When Zr$_4$N$_3$Cl$_2$ [#164] is calculated with r2SCAN+D4, the bulk modulus is 79 GPa. When SrYAgSe$_3$ [#11] is calculated with r2SCAN+rVV10, the bulk modulus is 50 GPa. When MgNi$_2$W$_3$O$_{12}$ [#13] is calculated with r2SCAN+U, the bulk modulus is 166 GPa. We ran DFT (PBEsol) on Sr$_2$Pd$_2$Ag [#127] and found that its bulk modulus is 55 GPa. When Li4Zn4AsP3 [Cm] is calculated with DFT (PBEsol), the bulk modulus is 69 GPa. We ran MACE-MPA-0 (machine-learned potential) on Zr$_3$Ru$_2$Cu [#123] and found that its bulk modulus is 147 GPa. We ran r2SCAN meta-GGA on RhPdB [Fdd2] and found that its bulk modulus is 237 GPa. When europium hydride chloride (EuHCl) [#129] is calculated with r2SCAN meta-GGA, the bulk modulus is 46 GPa.